First-principles data

With DFT-r2SCAN, we obtain for the 193Ir Mössbauer spectrum of Pd2IrSe2 in Ibam a δ(Ir) relative to metallic Ir of -1.13 mm/s.